Computed values

When RbCe2Cl6 (C2/c) is calculated with r2SCAN+U, the other spins edge below the valence band top is 4.33 eV and the other spins edge above the conduction band bottom is 0.35 eV. We ran r2SCAN+rVV10 on Rb4Ce3SbSe8 (R-3m) and found that its other spins edge below the valence band top is 0.02 eV and its other spins edge above the conduction band bottom is 0.05 eV. We ran r2SCAN+rVV10 on K2YNpSe4 (P2/m) and found that its other spins edge below the valence band top is 1.65 eV and its other spins edge above the conduction band bottom is 0.23 eV. When SrRhTeO6 (P312) is calculated with DFT (r2SCAN), the other spins edge below the valence band top is 0.23 eV and the other spins edge above the conduction band bottom is 1.98 eV. When Fe2InSnO6 (P1) is calculated with r2SCAN+U, the other spins edge below the valence band top is 1.02 eV and the other spins edge above the conduction band bottom is 0.06 eV. When SrCo3(CO3)4 (R3) is calculated with r2SCAN+U, the other spins edge below the valence band top is 0.09 eV and the other spins edge above the conduction band bottom is 0.06 eV. When CdV2O(PO4)2 (Pnma) is calculated with r2SCAN+U, the other spins edge below the valence band top is 2.09 eV and the other spins edge above the conduction band bottom is 1.21 eV. When CaAgMoCl6 (P-31c) is calculated with r2SCAN+U+rVV10, the other spins edge below the valence band top is 0.26 eV and the other spins edge above the conduction band bottom is 0.29 eV.